Computed values

## Li₄O₆RuSn (C2)
DFT-r2SCAN results
atomic volume: 9.6 Å3/atom

## HfTiC (C2/m)
DFT-r2SCAN results
average Bader charge of Hf: 1.04 e
average Bader charge of Ti: 1.25 e
average Bader charge of C: -2.29 e

## CrLiMn₃O₈ (R3m)
r2SCAN+U results
energy above the convex hull: 25 meV atom⁻¹
mass density: 4.31 g/cm^3

## BaGa2Se2S2 (Cccm), at 300 K
r2SCAN+rVV10 results
median mean free path of heat carriers: 27 nm
median heat-carrier speed: 1.9 km s⁻¹
median phonon lifetime (heat-carrying modes): 14 ps

## Sr2CaPtO6 (P21/c)
DFT-r2SCAN results
shear modulus of elasticity: 51.8 GPa
tensile modulus: 136 GPa
negative ratio of transverse to axial strain: 0.32
mass density: 6.09 g/cm^3
bulk modulus under hydrostatic loading: 123 GPa
Ranganathan–Ostoja-Starzewski anisotropy index: 0.42

## NPtTi₂Zr (P4/mmm)
DFT-r2SCAN results
site-projected magnetic moment of Ti: 0.05 μB

## CoCuGaZn (P4mm)
DFT-r2SCAN results
shear modulus of elasticity: 56.9 GPa
tensile modulus: 151 GPa
negative ratio of transverse to axial strain: 0.32
mass density: 8.70 g/cm^3
bulk modulus under hydrostatic loading: 143 GPa
Ranganathan–Ostoja-Starzewski anisotropy index: 2.6

## Ca2P2Se6 (P21/c), neutral Se vacancy, site 4e at 0.27 0.7 0.95, Se-rich
DFT-r2SCAN results
formation energy of the unrelaxed defect: 1.55 eV
change in net magnetic moment: 0.0 μB

## LaO₃Y (C2)
DFT-r2SCAN results
E_f: -3.75 eV atom⁻¹

## LuAM (Al₂Lu₄O₉)
DFT-r2SCAN results
energy above the convex hull: 42 meV atom⁻¹
energy of cohesion: 6.99 eV atom⁻¹
mass density: 7.76 g/cm^3

## AlLiOS (Pmc2₁)
DFT-r2SCAN results
principal EFG component V_zz at the Li site: -0.064 ×10²¹ V/m²
lithium electric field gradient (EFG) asymmetry parameter: 0.98
Li quadrupolar coupling magnitude: 0.062 MHz
highest-frequency Li NQR line: 0.036 MHz
principal EFG component V_zz at the Al site: -2.12 ×10²¹ V/m²
aluminum electric field gradient (EFG) asymmetry parameter: 0.33

## MgSb2O4 (P42/mbc), interstitial Sb, in the growth that favours it most
r2SCAN with HSE06 band edges results
remark: further charges may be stable
formation energy at the VBM for charge state +3: -1.42 eV
formation energy at the VBM for charge state +2: 0.31 eV
formation energy at the VBM for charge state +1: 2.11 eV
formation energy at the VBM for charge state 0: 4.29 eV
formation energy at the VBM for charge state -1: 6.94 eV

## C₂₄H₃₂N₆O₂S₄ (P1̄)
r2SCAN+rVV10 results
electron effective mass m_e* at 2° from a: 1.7 m_0
electron effective mass at 7° from the b axis: 31 m_0

## Al₂As₇Ga₅ (Imm2), neutral As antisite on the Ga site (site 3 of 3), 28-atom cell, from the pure elements
SG4 results
E_form: 1.91 eV

## Cs3Pb2PaTe6 (C2/m)
r2SCAN+rVV10 results
shortest Pa–Te bond length: 3.02 Å
shortest Pb–Te bond length: 3.25 Å
shortest Cs–Te bond length: 3.75 Å

## bcc Ta(110) grown on tetragonal ZrO₂(101), coincidence cell 2
r2SCAN+rVV10 results
d_min (film–substrate): 2.08 Å
interfacial dipole energy: 0.986 eV